* LaTe3 (Cmcm): RPBE (remark: it relaxed far from the starting structure) unit-cell volume 626.7 Å³, number of formula units Z 4
* VTcBr4Cl2 (C2): r2SCAN+U volume of the conventional unit cell 450.7 Å³, number of formula units Z 2
* B2 CoHf (Pm-3m): LAK (remark: not the ground state) conventional cell volume (Z = 1) 33.38 Å³
* La-Y compound La3Y (P-6m2): r2SCAN meta-GGA cell volume 147.0 Å³, number of atoms in the cell 4
* Y-Au-In compound YAu2In (I4/mmm): TM unit cell volume 164.0 Å³, number of atoms in the cell 8
* FeSiO3 (C2/c): r2SCAN+U unit cell volume 446.4 Å³, number of formula units Z 8, volume per atom 11.16 Å³
* GdNiSi2 (gadolinium nickel silicide) (Cmcm): r2SCAN+rVV10 unit cell volume (Z = 4) 260.0 Å³
* Bi2Te3-type In2Te3: DFT (PBE) unit-cell volume (hexagonal axes, Z = 3) 473.5 Å³
* rock salt GeC (Fm-3m): r2SCAN meta-GGA cell volume V (Z = 4) 82.10 Å³, volume per atom 10.26 Å³
* CdAs2 (cadmium arsenide) (P4_12_12): PET-OMAD-S (machine-learned potential) cell volume (Z = 8) 649.1 Å³, volume per atom 27.05 Å³
* Ti-Mo-Cr compound TiMo2Cr (P4/mmm): r2SCAN meta-GGA volume of the unit cell 58.36 Å³, number of formula units Z 1
* rock-salt NaBr (Fm-3m): MACE-MPA-0 (machine-learned potential) unit-cell volume 220.7 Å³, number of atoms in the cell 8
* WZrSiGe (Pmm2): PET-OMAD-S (machine-learned potential) cell volume (8 atoms) 133.6 Å³
* AgBiBr4 (silver bismuth bromide) (Imma): r2SCAN+rVV10 volume of the conventional unit cell (24 atoms) 756.7 Å³, volume per atom 31.53 Å³
* ZnWS4 (zinc tungsten sulfide) (P2/c): rVV10 unit cell volume (Z = 2) 254.5 Å³
* Si9H (R-3m): DFT (PBE) cell volume V (hexagonal axes) 1222 Å³, number of formula units Z 6, volume per atom 20.37 Å³